Cs3 Pa1 Se4 (Cmmm, orthorhombic) / r²SCAN+rVV10 / mean Bader basin volume (Cs): 40.6 Å³ / mean Bader basin volume (Pa): 21.0 Å³ / mean Bader basin volume (Se): 40.7 Å³
B1 Rh3 Sc1 (Pm-3m, cubic) / DFT (r2SCAN) / interband ε2 (3 eV): 16 / interband ε2 (5 eV): 9.2
As1 La1 O1 Zr1 (P4/nmm, tetragonal) / DFT (r2SCAN) / bulk modulus: 79 GPa
C12H12N6O4 (P-1, triclinic) / r²SCAN+rVV10 / mean Bader charge (C): 0.39 e / mean Bader charge (H): 0.09 e / mean Bader charge (O): -1.19 e / mean Bader charge (N): -0.16 e
Mg1 O5 Sn1 Sr2 (Cmc2_1, orthorhombic) / r²SCAN shifted to the HSE06 gap / refractive index at 589 nm (along a): 1.92 / refractive index at 589 nm (along b): 1.91 / refractive index at 589 nm (along c): 1.85
Ba1 Ni1 O5 Tb2 (Immm, orthorhombic) / r²SCAN+U / vibrational free energy (50 K): 51 meV/atom / vibrational free energy (100 K): 49 meV/atom / vibrational free energy (200 K): 36 meV/atom / vibrational free energy (298 K): 14 meV/atom / vibrational free energy (600 K): -92 meV/atom / vibrational free energy (1000 K): -289 meV/atom
Au1 Co1 Ir2 La6 (R3, rhombohedral), Li substitutional on Au (LiAu), 1 in 4 / PET-MAD-S 1.6 (machine-learned potential) / substitution energy: 1.64 eV
Fe3 Ga1 N1 (Cmcm, orthorhombic) / PBEsol+DMFT / calculated band gap: 0.00 eV
B-ditantalum pentoxide, Al at an interstitial site (Al(i)) / DD-RSH-CAM / emission width at 300 K (hole capture at charge +2): 0.73 eV
Ga2CS (I-42d) / RPA@r²SCAN / formation energy: -0.36 eV per atom
Ni1 O2 Pt1 (R-3m, rhombohedral) / r²SCAN+U / log moment slope with log volume: 1.36 / hydrostatic bulk modulus: 186 GPa
K2NaH2F (Cm) / DFT (r2SCAN) / lattice constant a: 19.38 Å / lattice constant b: 3.724 Å / lattice constant c: 6.508 Å / density: 1.835 g/cm³ / mean distance to the nearest neighbour: 2.549 Å / β of the conventional cell: 109.6 °
Rb2 Se4 Tl1 V1 (I-42m, tetragonal) / r²SCAN+rVV10 shifted to the HSE06 gap / refractive index at long wavelengths: 2.47 / electronic permittivity: 6.10 / refractive index at 589 nm: 2.89 / birefringence at long wavelengths: 0.478 / birefringence at 589 nm: 0.897 / onset of direct absorption at 1 per μm: 2.36 eV
Hf2 Nb4 Sc1 Zr1 (Cmm2, orthorhombic), 2 + 2 superlattice / vdW-DF2 / formation energy: 0.09 eV per atom
Mn2 Si3 Zr3 (Cmcm, orthorhombic) / DFT (r2SCAN) / mean Bader charge (Zr): 1.38 e / mean Bader charge (Mn): 0.04 e / mean Bader charge (Si): -1.41 e
As1 P2 S3 Th6 (C2/m, monoclinic) / DFT (r2SCAN) / unscreened plasma energy of free electrons: 4.91 eV / least unscreened plasma energy over polarisations: 4.64 eV / lowest plasmon: 13.52 eV / plasmonic quality −ε1/ε2 at 633 nm: 1.2 / sunlight absorbed by an opaque piece: 37 % / daylight through a 10 nm film: 67 %
F7 Lu1 Pt1 (P2_1/c, monoclinic) / DFT (r2SCAN) / bulk modulus: 62 GPa
As1 S1 Si1 (P-1, triclinic) / TASK / calculated band gap: 1.94 eV
Cs1 Gd1 Se1 Te2 Zn1 (Cmcm, orthorhombic) / r²SCAN+rVV10 / energy above hull: 3 meV/atom / cohesive energy: 3.82 eV/atom / density: 5.74 g/cm³ / formation energy with spin-orbit coupling: -1.403 eV/atom
Ca2 Ge1 Rh2 (C2/c, monoclinic) / DFT (r2SCAN) / reflectance (450 nm): 51 % / reflectance (550 nm): 52 % / reflectance (633 nm): 51 % / reflectance (650 nm): 51 %
C4 Hf1 Si1 Ti2(11-20) surface (P3m1, trigonal), 6.7 Å film / DFT (PBEsol) / surface electron affinity: 3.26 eV
N4 Ti2 Zr1 (Cmcm, orthorhombic) / r²SCAN + spin-orbit coupling (remark: The undoped crystal's own electrons and holes change the coefficient by 10 μV/K or more up to 10²¹ per cm³ at 300 K, up to 10²¹ at 600 K and up to 10²¹ at 900 K, and the second set's often at heavier doping and lower temperature too. Those values hang on the overlap, and on giving electrons and holes the same relaxation time. r2SCAN can close a real gap. HSE06 gives these bands no gap) / undoped conductivity over relaxation time (c, 300 K): 47 ×10¹⁸ per Ω m s / undoped conductivity over relaxation time (c, 600 K): 46 ×10¹⁸ per Ω m s / undoped conductivity over relaxation time (c, 900 K): 46 ×10¹⁸ per Ω m s
La1 Mg2 Rh1 (Cmcm, orthorhombic) / PBEsol+DMFT / largest lasting moment of a d shell in the paramagnet: 0.059 μB / largest instantaneous moment of a d shell: 1.041 μB / mass enhancement of the quasiparticles: 1.026
PtCrTe4 (P2/m) / r²SCAN+rVV10 / shear modulus: 20.0 GPa / Young's modulus: 52.6 GPa / Poisson ratio: 0.31 / density: 8.17 g/cm³ / hydrostatic bulk modulus: 42.8 GPa / universal anisotropy index: 1.7
Co10 La1 Sc1 (Pmmm, orthorhombic) / DFT (r2SCAN) / plasma frequency: 3.45 eV / rms Fermi velocity: 2.85 ×10⁵ m/s / resistivity times mean free path: 17.2 ×10⁻¹⁶ Ω m² / lowest plasma frequency: 2.82 eV / highest plasma frequency: 4.05 eV / resistivity times mean free path along best axis: 14.2 ×10⁻¹⁶ Ω m²
ZnCl2 (Pna21) / DFT (r2SCAN) / powder d: 0.86 pm/V / largest d with pump and harmonic polarised alike: 1.53 pm/V / Miller ratio: 0.110 pm/V
Co1 Cu1 Ir1 Si1 (F-43m, cubic) / DFT (r2SCAN) / Neel temperature: 270 K / mean field temperature: 366 K / magnon bandwidth: 209 meV / fastest magnon speed: 110 km/s
Li4P2O8·4H2O(001) surface (P2_1/c, monoclinic), H (out of OH) termination above O (out of OH), O, H, H, H, O, PO, LiO, O, 2 Li, O, LiO, PO, O, H, H, H, O, OH, OH and O, from the bulk band edges / hybrid DFT (HSE06) / surface electron affinity: 1.21 eV
Mo1 Ni5 Pt6 (Cmmm, orthorhombic), Cu substitutional on Pt (CuPt) (next to 2 Mo, 6 Ni and 4 Pt), 1 in 18 / DFT (PBEsol) / lattice constant a: 3.786 Å / lattice constant b: 11.35 Å / lattice constant c: 7.303 Å / mean distance from the doped site to its 12 nearest neighbours: 2.607 Å / change in volume per atom: -0.754 %
Cu2 O10 P2 U1 (C2/m, monoclinic) / r²SCAN+U / energy above hull: 0.0 meV/atom / density: 4.99 g/cm³ / formation energy with spin-orbit coupling: -2.347 eV/atom
TbPt2Si2 (I4/mmm) / DFT (r2SCAN) / percent change of axes for 1 percent of volume (a): 0.50 / percent change of axes for 1 percent of volume (c): 0.01
CaAl2P2 (P63/mmc) / DFT (r2SCAN) / density: 2.43 g/cm³ / energy above competing phases: 25 meV/atom / cohesive energy: 4.10 eV/atom